## Mg₃Au₂Cu (space group Cmmm, no. 65)
vdW-DF-cx results
energy of formation: -0.44 eV/atom

## Mn₅Ir₄ (space group I4/mmm, no. 139), pressure: 12 GPa
DFT-PBEsol results
remark: not the ground state
change in volume: -7.851 %

## CaPtSbO₆ (space group P3̄1c, no. 163)
DFT-r2SCAN results
Curie temperature: 166 K
mean field temperature: 229 K
Curie Weiss temperature: 229 K
magnon bandwidth: 178 meV

## Pd₆AuIn (space group P6̄m2, no. 187)
DFT-HSE06 results
calculated band gap: 0.00 eV

## CdSnO₃ (space group Pnma, no. 62)
DFT-r2SCAN results
net moment: 0.00 μB/atom

## PbCrO₄ (space group Pnma, no. 62)
r2SCAN+rVV10 with the gap of HSE06, with independent particles results
film's extinction coefficient k at 248 nm: 0.85
film's refractive index n at 248 nm: 2.42

## (H₃O)PbFe₅(HSO₄)₆(SO₄)₆ (space group P1, no. 1)
r2SCAN+U+rVV10 results
remark: the magnetic order is undecided
largest atomic moment: 4.06 μB

## CePuCl₆ (space group P6̄, no. 174)
r2SCAN+U results
sizes of spin moments (with spin-orbit coupling, Ce): 0.98 μB
sizes of spin moments (with spin-orbit coupling, Pu): 4.64 μB
net spin moment (with spin-orbit coupling): 5.84 μB per formula unit

## rock-salt GdN
DFT-HSE06 results
calculated gap of one spin: 1.79 eV

## orthorhombic GdScO₃, neutral Sc-site vacancy (V(Sc)), Sc-rich limit
DFT-r2SCAN results
defect formation energy: 14.06 eV

## BaLaGaO₄ (space group P2₁2₁2₁, no. 19), p-type conduction
r2SCAN + spin-orbit coupling results
Seebeck coefficient at 900 K (doping 1e+18 per cm³): 827 μV/K
Seebeck coefficient at 900 K (doping 1e+19 per cm³): 629 μV/K
Seebeck coefficient at 900 K (doping 1e+20 per cm³): 431 μV/K
Seebeck coefficient at 900 K (doping 1e+21 per cm³): 236 μV/K

## Li4Ce3AgSe8 (space group R-3m)
DFT-r2SCAN results
nearest neighbours (Li–Se): 2.83 Å
nearest neighbours (Ce–Se): 2.88 Å
nearest neighbours (Ag–Se): 2.91 Å

## Mg₂ZnS₃ (space group P3̄m1, no. 164), using the Mg₂ZnSe₃ cell parameters
evGW0@r2SCAN results
calculated smallest direct gap: 3.361 eV

## Nb₆PdPt (space group Pm3̄, no. 200)
Eliashberg theory (on r2SCAN's linear response, with PBEsol's spin-orbit correction) results
coherence length without defects in r2SCAN, with any correction for spin-orbit coupling: 11 nm
product of λ and the phonons' mean square energy in r2SCAN, with any correction for spin-orbit coupling: 321 meV²
logarithmic mean energy of the phonons that couple in r2SCAN, with any correction for spin-orbit coupling: 14.4 meV

## BaZn₂Ge₂ (space group P4/nmm, no. 129)
DFT-r2SCAN results
unscreened plasma energy of free electrons: 4.85 eV
least unscreened plasma energy over polarisations: 2.05 eV
lowest plasmon: 12.33 eV
sunlight absorbed by an opaque piece: 45 %
daylight through a 10 nm film: 21 %
width of hyperbolic range: 0.37 eV

## LaNiPdSbAs (space group P4/nmm, no. 129)
DFT-r2SCAN results
shear modulus: 43.1 GPa
Young's modulus: 114 GPa
Poisson ratio: 0.33
density: 8.38 g/cm³
hydrostatic bulk modulus: 111 GPa
universal anisotropy index: 0.02

## AgIrTe₂ (space group R3̄m, no. 166)
r2SCAN+rVV10 results
hole mass (in the ab plane): 1.5 m_e
hole mass (along c): 1.1 m_e

## ordered ZnS₀.₂Se₀.₈ (space group R3m, no. 160), +2.4% isotropic strain within the (112̄0) plane
DFT-PBEsol results
volume: 22.4 Å³/atom

## Nb2Pd2Pt (space group Immm)
DFT-r2SCAN results
states at the Fermi level: 0.66 per eV per atom

## walstromite (BaCa₂Si₃O₉)
DFT-r2SCAN results
static permittivity: 10.0

## Cs₄Mg₃H₁₀ (space group Cmce, no. 64), Cu on the Mg site (Cu(Mg)), lattice site 4a (0 0 0), host decomposition products as atomic reservoirs
r2SCAN with HSE06 band edges results
remark: further charges may be stable
formation energy with Fermi level in mid gap: 1.76 eV

## BaGe₂O₅ (space group Cmce, no. 64), Ba-site vacancy (V(Ba))
r2SCAN with HSE06 band edges results
emission width at 300 K (electron capture at charge -1): 0.71 eV

## rock-salt CaO, applied [110]–[001] shear of +1.8%
DFT-r2SCAN results
energy relative to the unstrained cell: 1.106 meV/atom
shear stress: 1.429 GPa

## CsNpTaO6 (space group Imma)
r2SCAN+U results
quadrupole coupling size (Ta): 1600 MHz
highest NQR line (Ta): 343 MHz

## HfZrNiP (space group P2₁/m, no. 11)
DFT-r2SCAN results
unscreened plasma energy of free electrons: 3.31 eV
least unscreened plasma energy over polarisations: 2.12 eV
lowest plasmon: 18.71 eV
sunlight absorbed by an opaque piece: 48 %
daylight through a 10 nm film: 33 %
width of hyperbolic range: 0.00 eV

## Ni₃MnSe₆ (space group R3, no. 146)
DFT-HSE06 results
calculated band gap: 0.00 eV

## LaRh₂Si₂ (space group P4/nmm, no. 129)
DFT-r2SCAN results
volume: 17.6 Å³/atom

## Sc₂O₂Se (space group P3̄m1, no. 164)
DFT-HSE06 results
calculated band gap: 2.11 eV

## BaCu₄As₂ (space group Cmmm, no. 65), +1.2% isotropic strain within the (100) plane
DFT-PBEsol results
lowest optical phonon at the zone centre (negative if imaginary): 28.60 cm⁻¹

## cubic ZnS (110)/pyrochlore Lu₂Sn₂O₇ (110)
r2SCAN+rVV10 results
work of separation: 0.903 J/m²
shortest distance across: 2.00 Å
interface dipole: 1.10 eV

## amorphous Ni–Fe–Co–P (59 at.% Ni, 17 at.% Fe, 6 at.% Co and 18 at.% P)
DFT-r2SCAN results
remark: a learned potential made the glass
density: 7.99 g/cm³

## Ba₂La₃NpN₆ (space group C2/m, no. 12)
DFT-r2SCAN results
states at Fermi level with spin-orbit coupling: 0.41 per eV per atom